| compound | symmetry | functional | remark | result |
|---|---|---|---|---|
| Cd4Rh2Li7Ge3 | #115 | r2SCAN | - | volume of the conventional unit cell 249.9 Å³; number of atoms in the cell 16; volume per atom 15.62 Å³ |
| Sr2AuP | R3m | PET-MAD-S 1.6 (machine-learned potential) | - | volume of the conventional unit cell (hexagonal axes) 378.8 Å³; number of formula units Z 3 |
| MoSi2-type Pd2Hf | - | HSE06 | - | volume of the conventional unit cell (Z = 2) 101.5 Å³; volume per atom 16.92 Å³ |
| SnCuZr | #187 | r2SCAN | - | volume of the conventional unit cell (6 atoms) 112.9 Å³; volume per atom 18.82 Å³ |
| MgS2 | Pa-3 | HSE06 | - | volume of the conventional unit cell (Z = 4) 226.0 Å³ |
| C14H16N6O2 | Cc | r2SCAN+rVV10 | - | volume of the conventional unit cell (152 atoms) 1414 Å³ |
| LiY2Mg | #99 | PBEsol | - | volume of the conventional unit cell 103.7 Å³; number of atoms in the cell 4 |
| Mo4WCu5Sr10O30 | #12 | r2SCAN+U | - | volume of the conventional unit cell 1237 Å³; number of atoms in the cell 100 |
| Ga4CdSrO8 | #44 | r2SCAN | - | volume of the conventional unit cell (28 atoms) 371.0 Å³ |
| UCd2F8 | #121 | r2SCAN+U | - | volume of the conventional unit cell 324.5 Å³; number of formula units Z 2 |
| Si2GeSn | #156 | PBEsol | - | volume of the conventional unit cell 192.1 Å³; number of formula units Z 2 |
| NaSe | Cmce | LDA | - | volume of the conventional unit cell (16 atoms) 354.8 Å³ |
| InSiTe3 | #162 | vdW-DF3-opt1 | - | volume of the conventional unit cell 307.4 Å³; number of atoms in the cell 10; volume per atom 30.74 Å³ |
| Li3Au | #225 | PBE | - | volume of the conventional unit cell (Z = 4) 252.6 Å³ |
| Y3LaSb2Se2 | #6 | PBEsol | - | volume of the conventional unit cell (Z = 1) 215.6 Å³ |
| Ni2K2Si2O7 | #193 | r2SCAN+U | - | volume of the conventional unit cell (26 atoms) 290.7 Å³ |
| Sn4Hg | #191 | r2SCAN | - | volume of the conventional unit cell 136.7 Å³; number of formula units Z 1 |
| Pd2Nb | #71 | HSE06 | - | volume of the conventional unit cell 92.68 Å³; number of atoms in the cell 6 |
| V2PdS2Se4 | #12 | r2SCAN+D3(BJ) | - | volume of the conventional unit cell 343.4 Å³; number of atoms in the cell 18 |
| Hf6C5N | P-3m1 | r2SCAN | doubtful | volume of the conventional unit cell 147.7 Å³; number of formula units Z 1; volume per atom 12.30 Å³ |
| cesium calcium tribromide | #194 | PET-OMat-S (machine-learned potential) | - | volume of the conventional unit cell 400.7 Å³; number of formula units Z 2 |
| RuLa2C | #71 | r2SCAN | - | volume of the conventional unit cell (Z = 2) 217.9 Å³; volume per atom 27.24 Å³ |
| IrV2Ti2 | #139 | GAM | - | volume of the conventional unit cell 146.5 Å³; number of atoms in the cell 10 |
| Y6CN2 | C2/m | r2SCAN+rVV10 | - | volume of the conventional unit cell 389.3 Å³; number of formula units Z 2 |